crystal & symmetry & system & functional & result \\
\hline
MnFeSi2 & P21, monoclinic & (100) surface plane, FeSi termination above Si & r2SCAN meta-GGA & moment within spheres of topmost atoms (Fe) 2.42 μB; moment within spheres of topmost atoms (Mn) 2.43 μB \\
Eu5Sn3H & I4/mcm & (101) surface, ending in half a plane of Eu over half a plane of SnH, half a plane of Eu, Sn and Eu & r2SCAN meta-GGA & moment within spheres of topmost atoms (Eu) 6.64 μB \\
CuMg(SeO4)2 & P21/c, monoclinic & (10-2) surface plane, O termination above a half-occupied layer of Cu and O & r2SCAN meta-GGA & moment within spheres of topmost atoms (Cu) 0.67 μB \\
V3Sn & Pm-3n, cubic & (110) surface plane, a half-occupied layer of Sn termination above 2 V & r2SCAN meta-GGA & moment within spheres of topmost atoms (V) 2.00 μB \\
CrSiF6 & P-1, triclinic & (010) surface plane, F termination above 2 F & r²SCAN+U & moment within spheres of topmost atoms (Cr) 3.13 μB \\
SrFe2OS2 & Pmmn, orthorhombic & (031) surface plane, a half-occupied layer of O termination above 2 S & r2SCAN meta-GGA & moment within spheres of topmost atoms (Fe) 2.99 μB \\
Ba3GdInS6 & R-3c, rhombohedral & (10-11) surface plane, a half-occupied layer of In termination above S & r²SCAN+rVV10 & moment within spheres of topmost atoms (Gd) 6.95 μB \\
9R-BaMnO3 & R-3m, rhombohedral & (01-12) surface plane, a half-occupied layer of O termination above Ba & r²SCAN+U & moment within spheres of topmost atoms (Mn) 2.38 μB \\
Cs2CrH4F10 & P21/c, monoclinic & (10-1) surface plane, H termination above F, F and F & r²SCAN+U & moment within spheres of topmost atoms (Cr) 1.59 μB \\
UPb & I41/amd, tetragonal & (001) surface plane, UPb termination above UPb & r2SCAN meta-GGA & moment within spheres of topmost atoms (U) 2.93 μB \\